{"formula": "C15 ZrCo2", "sg": "Fd-3m", "xc": "r²SCAN", "unit cell volume [Å³]": 335.0, "number of atoms in the cell": 24}
{"formula": "RbMoBr₄", "sg": "No. 15", "xc": "r²SCAN", "volume of the unit cell [Å³]": 774.7, "number of atoms in the cell": 24, "volume per atom [Å³]": 32.28}